Simulation summary

Y2Sc3InAs6 (Cm) by PBE → cell volume 544.2 Å³, number of atoms in the cell 24, volume per atom 22.68 Å³
monoclinic CuTlSn₂P₄ (copper thallium tin phosphide) (C2) by PET-OMat-S (machine-learned potential) → cell volume (Z = 2) 392.1 Å³, volume per atom 24.51 Å³
tetragonal WCo₈ intermetallic (I4/mmm) by PBEsol → cell volume 193.9 Å³, number of formula units Z 2
tetragonal SnGe₃Si₆ (I4̄m2) by PET-OMAD-S (machine-learned potential) → cell volume 439.8 Å³, number of formula units Z 2
ReRh2Ir2 (P3m1) by r2SCAN → cell volume 70.55 Å³, number of formula units Z 1
cubic ScCu₄Cd intermetallic (F4̄3m) by HSE06 → cell volume (Z = 4) 353.6 Å³
ScCo2Si2 (I4/mmm) by SCAN → cell volume 132.5 Å³, number of atoms in the cell 10, volume per atom 13.25 Å³
monoclinic SbH₃C₂O₄F₆ (Cc) by r²SCAN+rVV10 → cell volume 693.1 Å³, number of atoms in the cell 64
Cu2CaGeS2Te2 (P1) by PBEsol → cell volume (Z = 1) 187.1 Å³, volume per atom 23.39 Å³
monoclinic PbPtS₃Se (C2/m) by r2SCAN → cell volume 592.5 Å³, number of formula units Z 4, volume per atom 24.69 Å³
AcPdSb (F-43m) by r2SCAN → cell volume (12 atoms) 346.3 Å³
monoclinic K₂S₅ (potassium sulfide) (C2/m) by PBEsol → cell volume 337.1 Å³, number of formula units Z 2
monoclinic ordered Mg₀.₃₇₅Zn₀.₆₂₅S (Pm) by PET-OMAD-S (machine-learned potential) → cell volume (16 atoms) 327.0 Å³
orthorhombic BaCa₃Ir₂Ag₂N₂ (Fmmm) by r²SCAN-L → cell volume 840.2 Å³, number of formula units Z 4
orthorhombic Cs₂NaBi intermetallic (Cmcm) by r2SCAN → cell volume (16 atoms) 813.1 Å³, volume per atom 50.82 Å³
InWO3 (P-1) by r2SCAN → cell volume (Z = 12) 813.6 Å³